DFT results

Within r2SCAN, of the electrons alone, at long wavelengths, ordered TlI1.5Br0.5 in No. 123 is found to have a refractive index anisotropy (Δn) of 0.983 and an optical index n of 2.500.